Computed values

double perovskite TmSr2SbO6 (1 0 -1), O termination above O and O by r²SCAN (remark: 4f levels left out) => filled surface states above valence top 0.66 eV, empty surface states below conduction bottom 1.32 eV, tensile surface stress averaged over directions 1.2 N/m
C12H8Ca2O6 (0 1 1) (P21/c), O (out of HO) termination above H, H (out of HO) and O by r2SCAN+rVV10 => filled surface states above valence top 0.15 eV, tensile surface stress averaged over directions -0.1 N/m
C4H6O7Sr (1 0 -1) (P21), H (out of CH) termination above 2 O, H, H, O, C, C (out of CH) and H by r2SCAN+rVV10 => filled surface states above valence top 0.52 eV, tensile surface stress averaged over directions 0.3 N/m
InMg2SbN4 (1 1 0) (Pmn21), InN termination above MgN by r²SCAN => filled surface states above valence top 0.23 eV, tensile surface stress averaged over directions -0.4 N/m
Fe2GeO5 (P-1), (010) surface, ending in Fe2O4 over FeGe2O4 by r2SCAN+U => filled surface states above valence top 0.11 eV, tensile surface stress averaged over directions -1.1 N/m
SrZrP2O8 (0 1 1) (P-1), O (out of 3 O) termination above 2 O (out of 3 O) and O by r²SCAN => filled surface states above valence top 0.77 eV, empty surface states below conduction bottom 0.10 eV, tensile surface stress averaged over directions 2.0 N/m
cristobalite-type GeO2 (1 0 0) (P41212), GeO termination above O by r²SCAN => filled surface states above valence top 0.53 eV, tensile surface stress averaged over directions -2.2 N/m
CuAuF5 (P-1), (010) surface, ending in half a plane of Au over F by r²SCAN => filled surface states above valence top 0.25 eV, tensile surface stress averaged over directions 0.6 N/m
elpasolite LuLiCs2Cl6 (1 0 0), half a plane of Cs2Cl2 termination above LiLuCl4 by r2SCAN+rVV10 => filled surface states above valence top 0.17 eV, tensile surface stress averaged over directions 0.5 N/m
MnNaRb2O4 (1 0 0) (P21/m), Na termination above 2 O by r2SCAN+U => filled surface states above valence top 0.35 eV, empty surface states below conduction bottom 0.11 eV, tensile surface stress averaged over directions -0.2 N/m
MnSr2O4 (1 0 0) (I4/mmm), MnSr2O4 termination above MnSr2O4 by r2SCAN+U => filled surface states above valence top 0.14 eV, empty surface states below conduction bottom 0.73 eV, tensile surface stress averaged over directions 2.1 N/m